HfTa2B7 (P-1) | DFT-r2SCAN | mass density: 10.66 g/cm³ | cohesive energy of the solid: 7.33 eV/atom | Fermi-level density of states: 0.10 per eV per atom
rhombohedral nickel bismuth sulfide (Ni₃Bi₂S₂) (R3̄m) | DFT-r2SCAN | mass density: 8.68 g/cm³ | cohesive energy of the solid: 3.75 eV/atom | Fermi-level density of states: 0.412 per eV per atom [experimental value: Ni3Bi2S2 (parkerite, Pmc21): density = 8.4 g/cm³]